DFT results

crystal, space group, case, functional, result
Au2IrSc5, Pbam, -, r2SCAN, shear modulus 32.7 GPa; Young's modulus 87.7 GPa; Poisson ratio 0.34; density 8.32 g/cm³; hydrostatic bulk modulus 86.1 GPa; universal anisotropy index 1.0
SrMgSi, Pnma, -, r2SCAN, mean electron mass 0.31 electron masses
C2/m TaAs2(100) on P-3m1 CaZn2P2(0001), -, -, r2SCAN+rVV10, shortest distance across 2.44 Å; interface dipole 0.748 eV
YAu2Sn, P63/mmc, -, r2SCAN, states at the Fermi level 0.40 per eV per atom
F2O6P2Ti, P-3m1, "free-standing 2D crystal, 2 ML", HSE06+D3, cleavage energy 0.20 J/m²
Tl2SnTe, I-42d, -, LDA, lowest optical phonon at the zone centre (negative if imaginary) 15.84 cm⁻¹
Br3CdCs, P63/mmc, "point defect Br_i, in the growth environment that most promotes this defect", r2SCAN+rVV10 with HSE06 band edges, formation energy with Fermi level at valence band top (charge +1) 1.09 eV; formation energy with Fermi level at valence band top (charge 0) 2.37 eV; formation energy with Fermi level at valence band top (charge -1) 4.20 eV
Br4Cs2Mn, Pnma, -, r2SCAN+U+rVV10, energy of formation -1.74 eV per atom
AgCu2PSe4, I-42m, "point defect N_Se, in the growth environment that most promotes this defect", r2SCAN with HSE06 band edges, formation energy with Fermi level in mid gap 1.95 eV
Mn2Pd2PtCu2, C2/m, -, r2SCAN, quadrupole coupling size (Pd) 45.3 MHz; highest NQR line (Pd) 13.3 MHz; field gradient Vzz (Cu) 0.43 ×10²¹ V/m²; field gradient's asymmetry (Cu) 0.50; quadrupole coupling size (Cu) 2.28 MHz; highest NQR line (Cu) 1.19 MHz
BrClIOTa, C2/m, -, r2SCAN+rVV10, energy above hull 5 meV/atom; cohesive energy 4.75 eV/atom; density 5.49 g/cm³; formation energy with spin-orbit coupling -1.657 eV/atom
InS2Sc, P63/mmc, -1% (10-10) biaxial strain, HSE06, calculated band gap 0.87 eV